Within r2SCAN, VTiLa2N5 (space group No. 36) is found to have a slope of Eg versus pressure of -18.2 meV/GPa, a computed hydrostatic deformation potential of the gap (dE_g/dlnV) of 2.57 eV, a computed direct-gap volume deformation potential aV of 3.04 eV and a B of 141 GPa.
ZrBi3Ag3Se8 (space group No. 166) was studied in r2SCAN+rVV10, where its slope of Eg versus pressure equals -27.4 meV/GPa, its computed hydrostatic deformation potential of the gap (dE_g/dlnV) equals 1.52 eV, its computed direct-gap volume deformation potential aV equals 3.01 eV and its B equals 55.5 GPa.
Within r2SCAN+rVV10, NbAgRb2Se4 (space group No. 70) is found to have a slope of Eg versus pressure of -13.6 meV/GPa, a computed hydrostatic deformation potential of the gap (dE_g/dlnV) of 0.25 eV, a computed direct-gap volume deformation potential aV of 0.27 eV and a B of 18.3 GPa.
Within r2SCAN, Ga2Si2O7 (space group No. 14) is found to have a slope of Eg versus pressure of 50.4 meV/GPa, a computed hydrostatic deformation potential of the gap (dE_g/dlnV) of -6.10 eV, a computed direct-gap volume deformation potential aV of -5.87 eV and a B of 121 GPa.
Within r2SCAN, Be2BaN2 (space group No. 140) is found to have a slope of Eg versus pressure of 13.0 meV/GPa, a computed hydrostatic deformation potential of the gap (dE_g/dlnV) of -1.27 eV, a computed direct-gap volume deformation potential aV of -1.52 eV and a B of 97.5 GPa.
PdB2O4 (space group No. 122) was studied in r2SCAN, where its slope of Eg versus pressure equals 15.2 meV/GPa, its computed hydrostatic deformation potential of the gap (dE_g/dlnV) equals -3.11 eV, its computed direct-gap volume deformation potential aV equals -3.38 eV and its B equals 204 GPa.
BiSrO3 (space group No. 148) was studied in r2SCAN, where its slope of Eg versus pressure equals 10.3 meV/GPa, its computed hydrostatic deformation potential of the gap (dE_g/dlnV) equals -1.15 eV, its computed direct-gap volume deformation potential aV equals -2.13 eV and its B equals 111 GPa.
Sr2BaSi3O9 (space group No. 2) was studied in r2SCAN, where its slope of Eg versus pressure equals 77.9 meV/GPa, its computed hydrostatic deformation potential of the gap (dE_g/dlnV) equals -5.78 eV, its computed direct-gap volume deformation potential aV equals -5.78 eV and its B equals 74.2 GPa.